Computed values

* Al5P2As3 (I-4m2), P = 6 GPa: DFT (r2SCAN) lowest zone-centre optic mode frequency (negative when imaginary) 79.04 cm^-1, mean clamped-ion dielectric constant 7.717, direction-averaged n(0) 2.778
* Ca2MgZnAs2Cl2 (R3m): hybrid DFT (HSE06) mean atomic volume 25.4 Å^3/atom
* RuRhP (F-43m): DFT (r2SCAN) ΔEf -0.60 eV per atom
* NbV2Pd8 (C2/m): DFT (r2SCAN) N_4d(EF) of Nb in states/(eV·Nb atom) 0.89, N_3d(EF) of V in states/(eV·V atom) 1.68, N_4d(EF) of Pd in states/(eV·Pd atom) 0.34
* orthorhombic InOF(100)/tetragonal MgSiAs2(110) stack: r²SCAN+rVV10 W_sep 2.18 J/m2, shortest interatomic distance across the interface 1.68 angstrom, interface dipole barrier 0.77 eV
* Sr2Rh4GaAs3 (P-4m2): DFT (r2SCAN) real part of the dielectric function at 633 nm -3.5, Im(ε) at 633 nm 13
* amorphous As10Ge34Se30Te26: r²SCAN+rVV10 (remark: a learned potential made the glass) mass density 4.88 g cm⁻³
* Cs2Li2SnBr6 (C2/m): r²SCAN+rVV10 mean atomic volume 35.6 Å^3/atom
* rhombohedral PdCoO2(01-15)/hexagonal Tc(0001) stack: r²SCAN+rVV10 W_sep 3.25 J/m2, shortest interatomic distance across the interface 2.22 angstrom, contact potential difference Φ(PdCoO2) − Φ(Tc) -0.55 eV
* TaTiNb4Si4 (P4/m): hybrid DFT (HSE06) mean atomic volume 15.5 Å^3/atom
* MgZnSSe (R3m), -2.4% (10-10) biaxial strain: SCAN calculated Eg (direct) 2.440 eV
* CrTi3(PO4)6 (R3): r²SCAN shifted to the HSE06 gap refractive index perpendicular to the c axis at 589 nm 2.49, real part of the refractive index for E ∥ c at 589 nm 2.59
* pyrite-type zinc diselenide: DFT (r2SCAN) nearest-neighbour Se–Se distance 2.37 angstrom, nearest-neighbour bond length d(Zn–Se) 2.65 angstrom
* SiS2 (P3221), at 1.5 GPa: PET-OMAD-S (machine-learned potential) lowest zone-centre optic mode frequency (negative when imaginary) 85.54 cm^-1
* Sb8Se3 (R-3m): r²SCAN+rVV10 real part of the dielectric function at 633 nm 14, Im(ε) at 633 nm 40
* Sc4GeS3 (I4/mmm): r²SCAN with the coupling to phonons Sommerfeld coefficient γ (r2SCAN, SOC-corrected where applicable) 9.12 mJ/(mol K²)
* K4PtO4 (C2/m): r²SCAN + spin-orbit coupling μ_orb of Pt (spins ∥ [−0.25 −0.53 1]) 0.208 Bohr magnetons, μ_orb of O (spins ∥ [−0.25 −0.53 1]) 0.029 Bohr magnetons, μ_orb of Pt (spins ∥ [−0.96 1 −0.29]) 0.221 Bohr magnetons, μ_orb of O (spins ∥ [−0.96 1 −0.29]) 0.032 Bohr magnetons
* magnesium fluosilicate (R-3), holes: HSE06 + spin-orbit coupling (remark: The holes are so heavy that they may hop rather than move in bands, which the calculation assumes) thermopower S with 1e+18 carriers/cm³ at 300 K 855 μV/K, thermopower S with 1e+19 carriers/cm³ at 300 K 657 μV/K, thermopower S with 1e+20 carriers/cm³ at 300 K 459 μV/K, thermopower S with 1e+21 carriers/cm³ at 300 K 266 μV/K
* orthorhombic AlInN2(110) [wurtzite (10-10)]/tetragonal BaS3(101) stack: r²SCAN+rVV10 W_sep 0.86 J/m2, shortest interatomic distance across the interface 1.83 angstrom, interface dipole barrier 0.92 eV
* ScInBr6 (Fm-3m): TASK CBM effective mass 0.43 m₀
* C10H16ClN (P21): r²SCAN+rVV10 electron density-of-states effective mass 2.8 m₀, effective density of states in the conduction band at 300 K 1.2e+20 cm⁻³, energy separation to the next conduction band 0.30 eV, hole mass 4.8 m₀, mh* (DOS) 4.1 m₀, Nv at 300 K 2.1e+20 cm⁻³
* Au13Zn3 (P4mm): DFT (r2SCAN) real part of the dielectric function at 633 nm -15, Im(ε) at 633 nm 4.5
* YPd8Cu4 (I4/mmm): DFT (r2SCAN) DOS(EF) 0.41 per eV per atom
* ScPt2Si3 (C2/m): DFT (r2SCAN) DOS(EF) 0.23 per eV per atom